Calculated properties

At the r²SCAN level, TiMo4Al [C2/m, #12] shows a shortest bond length from Mo to its first coordination sphere of 2.613 angstrom and a longest Mo bond length in the first coordination shell of 3.270 angstrom.